First-principles data

- monoclinic KLa2NbO6 (C2/m): r2SCAN+rVV10+SOC atomic volume 15.6 Å³ per atom